VNi5 (P-1) | LDA | calculated bandgap energy: 0.00 eV
Ta2V3Si (P63/mmc) | r2SCAN | calculated bandgap energy: 0.00 eV
HgBe7S5Se3 (P3m1) | HSE06 | calculated bandgap energy: 2.07 eV
AuSb3Se3 (P2_1/m) | HSE06 | calculated bandgap energy: 0.00 eV